formula & symmetry & method & result \\
\hline
Y3PdZn3Si2 & P-62m & r2SCAN meta-GGA & volume of the conventional unit cell (Z = 1) 172.6 Å³ \\
Ca2RhPdP2 & Pmc21 & r2SCAN meta-GGA & volume of the conventional unit cell 234.2 Å³; number of atoms in the cell 12; volume per atom 19.52 Å³ \\
wurtzite BeTe & - & PET-MAD-S 1.6 (machine-learned potential) & volume of the conventional unit cell (4 atoms) 90.94 Å³ \\
Cs5Au4Br & Immm & r2SCAN meta-GGA & volume of the conventional unit cell 966.4 Å³; number of formula units Z 2 \\
spodiosite-type Ca2(PO4)Cl & - & r2SCAN meta-GGA & volume of the conventional unit cell 465.3 Å³; number of atoms in the cell 32 \\
Mg2Fe2O5 & P-3m1 & r2SCAN meta-GGA & volume of the conventional unit cell 98.28 Å³; number of formula units Z 1; volume per atom 10.92 Å³ \\
FrRbK2Br3Cl & Pm & MS1 & volume of the conventional unit cell (Z = 1) 328.3 Å³ \\
CS2 & Pbcn & HSE06+D3 & volume of the conventional unit cell 364.0 Å³; number of formula units Z 4; volume per atom 30.33 Å³ \\
ZrTi3Zn4 & P4mm & DFT (PBEsol) & volume of the conventional unit cell 126.6 Å³; number of formula units Z 1 \\
Sr3Ti2ZrO9 & P-3m1 & HSE06 hybrid DFT & volume of the conventional unit cell 188.3 Å³; number of formula units Z 1; volume per atom 12.56 Å³ \\
SrSe2 & Pnnm & PET-OMAD-S (machine-learned potential) & volume of the conventional unit cell 194.5 Å³; number of formula units Z 2 \\
SrPdAuSi2 & I-4m2 & DFT (PBEsol) & volume of the conventional unit cell (Z = 2) 186.8 Å³ \\